DFT results

Li2PbGeS4 (space group I-42m) | r2SCAN+rVV10 | bulk modulus: 48 GPa
GdY16ScGa6O36 (space group Cm) | r2SCAN | bulk modulus: 150 GPa
Nb<sub>3</sub>VS<sub>8</sub> (space group R-3m, No. 166) | r2SCAN+rVV10 | bulk modulus: 42 GPa
MnPdPt (space group P4/mmm) | r2SCAN | bulk modulus: 179 GPa